PBE+D3(BJ) predicts that LiInNF [R3m] has a cell volume V (hexagonal axes) of 153.4 Å³ and a number of formula units Z of 3. r2SCAN predicts that V$_4$As$_3$ [C2/m, No. 12] has a cell volume V of 434.8 Å³ and a number of formula units Z of 4.